Calculated properties

crystal, symmetry, case, method, formation energy without structural relaxation [eV]
stannite-type CZTS, -, "neutral Cu vacancy (VCu), Cu-rich limit", r2SCAN, 0.76
RhAs2, P21/c, "neutral As vacancy, site 4e at 0.34 0.63 0.13, As-rich", r2SCAN, 3.35